Compound & Symmetry & Functional & Remark & p-type pinning level above the valence band edge [eV] & n-type Fermi-level limit below the conduction band edge [eV] \\
\hline
rhombohedral indium bromide (InBr3) & R-3, rhombohedral & r2SCAN+rVV10 with HSE06 band edges & only lower bounds & 0.43 & -0.20 \\